| compound | space group | theory | result |
|---|---|---|---|
| BaPbTi2O6 | R3m | DFT-PBE | unit cell volume (hexagonal axes, 30 atoms) 396.3 Å³ |
| HfIr$_{8}$ | I4/mmm | DFT-r2SCAN | unit cell volume 266.6 Å³; number of atoms in the cell 18 |